DFT results

According to r²SCAN, FeTh2S5 (C2/c) has a mean Fe spin moment together with the spin it induces in its surroundings of 3.84 μ_B.
According to GGA-PBEsol, tetragonal ScV2Ga4 (#139) (at 8 GPa) has a V/N of 14.3 Å3/atom.
According to HSE, a substitutional F impurity at the S site (F_S) in rhombohedral ZnGaAsS (#160) has an E(+/-) - E_VBM of 1.22 eV and an E_CBM - E(+/-) of 0.70 eV.
At the r²SCAN level, tetragonal ScAg3Zn4 (#123) shows a V/N of 16.2 Å3/atom.
According to HSE06+BSE, Na2SiS3 (C2/m) has a binding energy E_bind of the lowest momentum-direct exciton of 0.953 eV and a 589 nm refractive index with excitonic contributions included of 2.173.
At the Eliashberg theory (on r2SCAN's linear response, with PBEsol's spin-orbit correction) level, Zr5As2Te4 (R-3m) shows a linear specific heat coefficient γel (r2SCAN, incl. any SOC correction) of 13.95 mJ/(mol K²), a superconducting transition temperature from anisotropic Eliashberg theory in r2SCAN, including any correction for spin-orbit coupling of 0.2 K, an electron-phonon coupling constant λ of 0.38, a superconducting critical temperature Tc (isotropic Migdal–Eliashberg, r2SCAN, with any spin–orbit coupling correction) of 0.2 K, a clean-limit London penetration depth (r2SCAN, with any spin-orbit correction) of 120 nm and a ξ0 (clean limit, r2SCAN + any SOC correction) of 1957 nm.
According to HISS, InGa4AsSb4 (Cm) has a calculated electronic gap between occupied and empty levels of 0.851 eV.
At the GGA-PBEsol level, cubic Cd3PbSe4 (#221) shows a calculated band gap of 0.00 eV.
According to r²SCAN, monoclinic Sc2HfTiN4 (#10) has a shear modulus of elasticity of 188 GPa, a modulus of elasticity of 449 GPa, a Poisson's coefficient ν of 0.20, a density ρ of 7.08 g/cm3, an incompressibility K of 246 GPa and an AU of 0.01.
According to r2SCAN+rVV10, C12H10CuN12 (P-1) has a mh* (11° from b) of 2.7 m_0 and a hole mass 15° off the bc-plane normal of 7.5 m_0.
At the r²SCAN level, MnP-type FeAs (Pnma) shows a magnetic moment per atom of 0.00 μ_B/atom.
At the r²SCAN level, a (10-11)-oriented rhombohedral HfSnO3 surface (#160) (remark: may be polar) shows a surface formation energy of 0.91 J/m².
At the r2SCAN+U shifted to the HSE06 gap level, Ag7CoF12 (P-1) shows a n(0) of 2.73, an electronic part of the relative permittivity (εel) of 7.48, a Δn (long-wavelength limit) of 1.611, a 589 nm birefringence of 1.003 and a direct optical absorption onset E_onset at 1 μm⁻¹ of 0.96 eV.
At the r²SCAN level, tetragonal La2ScRh4P3 (#115) (remark: metallic, and in good metals electrons carry most of the heat) shows a Pugh's ratio B/G of 2.80, a longitudinal speed of sound of 5.23 km/s, a sound velocity vT (shear mode) of 2.57 km/s, an average speed of sound of 2.89 km/s, a Debye temperature of 330 K and an amorphous limit of the lattice thermal conductivity of 0.85 W/(m K).
At the vdW-DF2 level, monoclinic MgZn3Se4 (#6) shows a V/N of 26.2 Å3/atom.
According to r²SCAN, orthorhombic Sr2AgZn (#38) has a plasma energy ħω_p of 3.85 eV, an rms Fermi velocity ⟨v_F²⟩^(1/2) of 5.11 ×10⁵ m/s, an interconnect figure of merit ρλ of 19.6 ×10⁻¹⁶ Ω m², a lowest plasma frequency ωp of 3.15 eV, a maximum Drude plasma frequency of 4.53 eV and a ρ0λ along the best axis of 15.3 ×10⁻¹⁶ Ω m².